{"compound": "La2Pt4Zn3Ge", "space_group": "P-4m2", "method": "r2SCAN", "remark": "elastically unstable", "elastic constant (C11) [GPa]": 156, "elastic constant (C12) [GPa]": 66.0, "elastic constant (C13) [GPa]": 121, "elastic constant (C33) [GPa]": 160, "elastic constant (C44) [GPa]": 15.8, "elastic constant (C66) [GPa]": -23.8}
{"compound": "KEuMo2O8", "space_group": "P-1, No. 2", "method": "r2SCAN", "elastic constant (C11) [GPa]": 103, "elastic constant (C12) [GPa]": 35.2, "elastic constant (C13) [GPa]": 31.6, "elastic constant (C22) [GPa]": 96.5, "elastic constant (C23) [GPa]": 34.2, "elastic constant (C33) [GPa]": 75.6}
{"compound": "Y4MnS7", "space_group": "Cm, No. 8", "method": "r2SCAN", "elastic constant (C46) [GPa]": 0.5}
{"compound": "SrPd2Al", "space_group": "Pmmn, No. 59", "method": "r2SCAN", "elastic constant (C44) [GPa]": 17.8, "elastic constant (C55) [GPa]": 14.8, "elastic constant (C66) [GPa]": 36.3}
{"compound": "Na3Gd(CO3)3", "space_group": "Ama2, No. 40", "method": "r2SCAN", "elastic constant (C44) [GPa]": 34.7, "elastic constant (C55) [GPa]": 29.3, "elastic constant (C66) [GPa]": 28.3}
{"compound": "Li4Mn3V(PO4)4", "space_group": "Pm, No. 6", "method": "r²SCAN+U", "elastic constant (C11) [GPa]": 177, "elastic constant (C12) [GPa]": 48.4, "elastic constant (C13) [GPa]": 55.5, "elastic constant (C22) [GPa]": 172, "elastic constant (C23) [GPa]": 68.4, "elastic constant (C33) [GPa]": 147}
{"compound": "C15H16AgN3O3S", "space_group": "P-1, No. 2", "method": "r²SCAN+rVV10", "elastic constant (C24) [GPa]": 0.7, "elastic constant (C25) [GPa]": 2.1, "elastic constant (C26) [GPa]": -3.3, "elastic constant (C34) [GPa]": -0.3, "elastic constant (C35) [GPa]": 12.8, "elastic constant (C36) [GPa]": 0.1}
{"compound": "Sc4ZrRu", "space_group": "P4/mmm, No. 123", "method": "r2SCAN", "elastic constant (C11) [GPa]": 161, "elastic constant (C12) [GPa]": 30.5, "elastic constant (C13) [GPa]": 50.9, "elastic constant (C33) [GPa]": 94.5, "elastic constant (C44) [GPa]": 42.8, "elastic constant (C66) [GPa]": 20.7}